Computed values

- Ni3AgSb8 (space group R-3, no. 148): DFT (r2SCAN) electrons per atom (filled shells, Sb 5p) 3.3, band centre from the Fermi level (filled shells, Sb 5p) -3.25 eV
- YPdAl (space group Pbcm): DFT (r2SCAN) electrons per atom (filled shells, Y 4d) 2.0, band centre from the Fermi level (filled shells, Y 4d) -2.16 eV, electrons per atom (filled shells, Pd 4d) 9.3, band centre from the Fermi level (filled shells, Pd 4d) -3.75 eV, electrons per atom (filled shells, Al 3p) 2.3, band centre from the Fermi level (filled shells, Al 3p) -2.87 eV
- Pb4VO5(BO3) (space group P21/c): DFT (r2SCAN) electrons per atom (filled shells, Pb 6s) 1.8, band centre from the valence band top (filled shells, Pb 6s) -5.50 eV, electrons per atom (filled shells, Pb 6p) 1.0, band centre from the valence band top (filled shells, Pb 6p) -2.94 eV, electrons per atom (filled shells, V 3d) 3.0, band centre from the valence band top (filled shells, V 3d) -3.44 eV
- C16H23N3O5 (space group P1, no. 1): r2SCAN+rVV10 electrons per atom (filled shells, N 2p) 3.6, band centre from the valence band top (filled shells, N 2p) -5.41 eV
- Sr2RhPtZn6 (space group Fm-3m, no. 225): DFT (r2SCAN) electrons per atom (filled shells, Rh 4d) 8.9, band centre from the Fermi level (filled shells, Rh 4d) -2.74 eV, electrons per atom (filled shells, Pt 5d) 9.4, band centre from the Fermi level (filled shells, Pt 5d) -3.75 eV, electrons per atom (filled shells, Zn 3d) 10, band centre from the Fermi level (filled shells, Zn 3d) -7.22 eV
- Sr2Pt4AuGe3 (space group P-4m2, no. 115): DFT (r2SCAN) electrons per atom (filled shells, Pt 5d) 9.1, band centre from the Fermi level (filled shells, Pt 5d) -3.50 eV, electrons per atom (filled shells, Au 5d) 9.7, band centre from the Fermi level (filled shells, Au 5d) -4.52 eV, electrons per atom (filled shells, Ge 4s) 1.6, band centre from the Fermi level (filled shells, Ge 4s) -9.07 eV
- CaPdAuSn (space group F-43m): DFT (r2SCAN) electrons per atom (filled shells, Pd 4d) 9.6, band centre from the Fermi level (filled shells, Pd 4d) -2.69 eV, electrons per atom (filled shells, Au 5d) 9.7, band centre from the Fermi level (filled shells, Au 5d) -4.89 eV, electrons per atom (filled shells, Sn 5s) 1.6, band centre from the Fermi level (filled shells, Sn 5s) -7.51 eV
- Hf2IrPd (space group Cmcm, no. 63): DFT (r2SCAN) electrons per atom (filled shells, Hf 5d) 2.9, band centre from the Fermi level (filled shells, Hf 5d) -3.14 eV, electrons per atom (filled shells, Ir 5d) 8.0, band centre from the Fermi level (filled shells, Ir 5d) -3.50 eV, electrons per atom (filled shells, Pd 4d) 9.2, band centre from the Fermi level (filled shells, Pd 4d) -4.11 eV
- C12H14O3 (space group P-1, no. 2): r2SCAN+rVV10 electrons per atom (filled shells, C 2p) 2.8, band centre from the valence band top (filled shells, C 2p) -4.26 eV, electrons per atom (filled shells, H 1s) 0.7, band centre from the valence band top (filled shells, H 1s) -5.26 eV, electrons per atom (filled shells, O 2p) 4.5, band centre from the valence band top (filled shells, O 2p) -3.63 eV
- K5Y2Si4O13F (space group P2_1/m, no. 11): DFT (r2SCAN) electrons per atom (filled shells, O 2p) 5.2, band centre from the valence band top (filled shells, O 2p) -2.21 eV, electrons per atom (filled shells, F 2p) 5.7, band centre from the valence band top (filled shells, F 2p) -3.33 eV
- YHfAg4 (space group P4/mmm, no. 123): DFT (r2SCAN) electrons per atom (filled shells, Y 4d) 2.3, band centre from the Fermi level (filled shells, Y 4d) -2.26 eV, electrons per atom (filled shells, Hf 5d) 3.2, band centre from the Fermi level (filled shells, Hf 5d) -2.28 eV, electrons per atom (filled shells, Ag 4d) 9.7, band centre from the Fermi level (filled shells, Ag 4d) -5.38 eV
- Ce2Co3Si5 (space group Ibam): DFT (r2SCAN) electrons per atom (filled shells, Si 3p) 2.7, band centre from the Fermi level (filled shells, Si 3p) -3.66 eV
- Sr8Rh3RuO16 (space group I-4, no. 82): DFT (r2SCAN) electrons per atom (filled shells, Rh 4d) 7.0, band centre from the Fermi level (filled shells, Rh 4d) -3.25 eV, electrons per atom (filled shells, Ru 4d) 5.7, band centre from the Fermi level (filled shells, Ru 4d) -4.60 eV, electrons per atom (filled shells, O 2p) 5.1, band centre from the Fermi level (filled shells, O 2p) -3.12 eV
- Y2Au3Al4Ge (space group P-4m2): DFT (r2SCAN) electrons per atom (filled shells, Y 4d) 2.1, band centre from the Fermi level (filled shells, Y 4d) -2.38 eV, electrons per atom (filled shells, Au 5d) 9.5, band centre from the Fermi level (filled shells, Au 5d) -5.85 eV, electrons per atom (filled shells, Al 3p) 2.4, band centre from the Fermi level (filled shells, Al 3p) -3.69 eV
- Ti2PdCu2Zn2 (space group R-3m, no. 166): DFT (r2SCAN) electrons per atom (filled shells, Zn 3d) 9.9, band centre from the Fermi level (filled shells, Zn 3d) -7.47 eV
- C12H6KN4O2S (space group P2_1/m, no. 11): r2SCAN+rVV10 electrons per atom (filled shells, N 2p) 3.5, band centre from the valence band top (filled shells, N 2p) -4.39 eV, electrons per atom (filled shells, H 1s) 0.6, band centre from the valence band top (filled shells, H 1s) -6.93 eV, electrons per atom (filled shells, S 3p) 1.4, band centre from the valence band top (filled shells, S 3p) -8.26 eV